DFT results

Crystal & Space group & Functional & Result \\
\hline
GaHfTa & #129 & TM & unit cell volume 109.5 Å³; number of formula units Z 2; volume per atom 18.26 Å³ \\
InLaMgSr & #99 & r2SCAN meta-GGA & unit cell volume (Z = 1) 132.8 Å³; volume per atom 33.19 Å³ \\
InSbTe2 & #123 & GGA-PBEsol & unit cell volume (4 atoms) 119.9 Å³ \\
Ca3Si2O7 & P21/c & r2SCAN meta-GGA & cell volume (48 atoms) 642.2 Å³ \\
CGe2Si2Sn & #156 & SevenNet-0 (machine-learned potential) & cell volume V (6 atoms) 118.9 Å³; volume per atom 19.81 Å³ \\
Hf7LuOs8 & #221 & r2SCAN meta-GGA & volume of the conventional unit cell 275.4 Å³; number of atoms in the cell 16; volume per atom 17.21 Å³ \\
magnesium thioaluminate & #166 & DFT-LDA & conventional cell volume (hexagonal axes) 420.1 Å³; number of atoms in the cell 21 \\
Co2Sb2O5 & Pbam & r²SCAN+U+rVV10 & volume of the unit cell (Z = 4) 507.6 Å³ \\